Computed values

crystal, symmetry, functional, result
Zr5MnAl3, P63/mcm, r2SCAN meta-GGA, conventional cell volume (Z = 2) 352.6 Å³
monoclinic KGdW2O8, -, r2SCAN meta-GGA, volume of the conventional unit cell 644.2 Å³; number of formula units Z 4
GaAsO3, R-3, r2SCAN+rVV10, "volume of the unit cell (hexagonal axes, 30 atoms) 391.8 Å³"
WGe2SiO8, Immm, PET-MAD-S 1.6 (machine-learned potential), unit-cell volume 227.6 Å³; number of atoms in the cell 24
NbKrBr5, P-1, r2SCAN+rVV10, unit-cell volume (Z = 2) 452.9 Å³
HfSnS4, P-3m1, rev-vdW-DF2, unit cell volume 135.0 Å³; number of formula units Z 1
KInSe2, C2/c, r2SCAN meta-GGA, unit cell volume 2063 Å³; number of formula units Z 16; volume per atom 32.24 Å³
In4NP3, Amm2, HSE12+SOC, unit-cell volume 362.8 Å³; number of atoms in the cell 16
V3W2Al, P4/mmm, WC, cell volume 85.93 Å³; number of formula units Z 1
ZrTiPt2Pd4, P4/mmm, PET-OMAD-S (machine-learned potential), unit-cell volume (8 atoms) 121.2 Å³
Mg3Ir3Si8, F-43m, r2SCAN meta-GGA, unit-cell volume (112 atoms) 1817 Å³
Ru4SiGe, P-6m2, MACE-MPA-0 (machine-learned potential), cell volume 82.28 Å³; number of formula units Z 1
In2AlPSb2, Cm, PET-OMAD-S (machine-learned potential), unit cell volume (Z = 4) 698.1 Å³
RhIr2In4Ga, P-4n2, GGA-PBEsol, cell volume (Z = 4) 572.8 Å³
CuHg2AlS4, I-4, HSEsol, cell volume V 339.8 Å³; number of formula units Z 2
ZrSiC2, P63mc, PET-OMat-S (machine-learned potential), volume of the unit cell 108.8 Å³; number of atoms in the cell 8; volume per atom 13.60 Å³
Ag2AuTlTiO4, P-42m, HSE12, cell volume (9 atoms) 184.4 Å³; volume per atom 20.49 Å³
In5Bi2Te, Cm, r2SCAN+rVV10, unit-cell volume 464.0 Å³; number of atoms in the cell 16
Ti3GeO8, Cmmm, HSE06 hybrid DFT, cell volume (Z = 2) 241.2 Å³
Cu3V2FeO6, C2/m, PBE+U, volume of the conventional unit cell (24 atoms) 285.8 Å³; volume per atom 11.91 Å³
B2CO, I-42d, GGA-PBEsol, unit cell volume 102.0 Å³; number of atoms in the cell 16
Cs2NdScTe4, Pmma, r2SCAN meta-GGA, unit cell volume (Z = 2) 627.4 Å³; volume per atom 39.21 Å³
SnSi3Se8, P-4, DFT-LDA, unit-cell volume (12 atoms) 303.1 Å³
BeHgZn8Se6Te4, C2, HSE06 hybrid DFT, cell volume V 1009 Å³; number of atoms in the cell 40
Ta3V2BeSi3, P63/mcm, DFT-LDA, cell volume V 238.3 Å³; number of atoms in the cell 18
Sc3Ir2Ag3, P-62m, MACE-MPA-0 (machine-learned potential), unit cell volume (8 atoms) 149.4 Å³
GaGeSe, R-3m, PET-OMat-S+D3(BJ) (machine-learned potential), "unit cell volume (hexagonal axes, Z = 6) 436.9 Å³; volume per atom 24.27 Å³"
GeSi5, Imm2, PET-MAD-S 1.6 (machine-learned potential), unit cell volume (Z = 2) 246.7 Å³
Nb2Mo5, I4/mmm, r2SCAN meta-GGA, unit-cell volume 227.4 Å³; number of atoms in the cell 14; volume per atom 16.24 Å³
SiGe3O8, P-4m2, rigid-ion Morse (force field), volume of the unit cell 237.8 Å³; number of formula units Z 1
La6AlTe5, C2/m, r2SCAN+rVV10, unit-cell volume (24 atoms) 812.4 Å³
Cs3K3Br2ClI3, Cm, GGA-PBEsol, conventional cell volume 1047 Å³; number of formula units Z 2